Simulation summary

| compound | space group | functional | result |
|---|---|---|---|
| C20H18N4NiO6 | P-1 | r²SCAN+rVV10 | shear modulus G 11.7 GPa; modulus of elasticity 30.2 GPa; Poisson ratio (ν) 0.29; D_calc 1.80 g/cc; bulk modulus 19.6 GPa; elastic anisotropy (universal index) 5.0 |
| TaAs3 | C2/m | r2SCAN | shear modulus G 56 GPa; modulus of elasticity 146 GPa |